Computed values

r2SCAN meta-GGA gives Ga<sub>3</sub>Al<sub>2</sub>SbAs<sub>4</sub> (space group #5) a unit cell volume of 479.4 Å³ and a number of formula units Z of 2.

GGA-PBEsol gives ferroelectric lithium niobate a conventional cell volume (hexagonal axes) of 315.6 Å³, a number of atoms in the cell of 30 and a volume per atom of 10.52 Å³.

rev-vdW-DF2 gives cadmium selenide (space group #160) a cell volume V (hexagonal axes) of 533.5 Å³, a number of formula units Z of 9 and a volume per atom of 29.64 Å³.

r2SCAN meta-GGA predicts that MgCd3(CO3)4 (space group R-3) has a conventional cell volume (hexagonal axes) of 653.4 Å³ and a number of formula units Z of 3.